When rhombohedral dicalcium nitride (Ca2N) (R-3m) (at 1 GPa) is calculated with PBEsol, the relative volume change is -2.749 %. We ran PBEsol on 2H-silicon carbide (at 4 GPa) and found that its relative volume change is -1.720 %. When trigonal palladium ditelluride (PdTe2) (P-3m1) (at 0.5 GPa) is calculated with PBEsol, the relative volume change is -0.720 %. We ran PBEsol on CaMg2As2 (P-3m1) (at 2 GPa) and found that its relative volume change is -3.448 %. We ran r2SCAN on tetragonal B2NAs (P-4m2) (at 9 GPa) and found that its relative volume change is -3.949 %. When gray antimony (Sb) (at 2 GPa) is calculated with PBEsol, the relative volume change is -4.156 %. We ran LDA on tetragonal Ca2AlTaO6 (I4/m) (at 12 GPa) and found that its relative volume change is -5.268 %. We ran PBEsol on trigonal BaMg2Sb2 (P-3m1) (at 3 GPa) and found that its relative volume change is -6.379 %. We ran r2SCAN on hexagonal cadmium telluride (at 1.5 GPa) and found that its relative volume change is -3.346 %. When hexagonal WC (P-6m2) (at 5 GPa) is calculated with PBEsol, the relative volume change is -1.191 %. When hexagonal YGa2 (P6/mmm) (at 1 GPa) is calculated with r2SCAN, the relative volume change is -1.212 %. We ran r2SCAN on ilmenite-type manganese metagermanate (at 20 GPa) and found that its relative volume change is -8.476 %.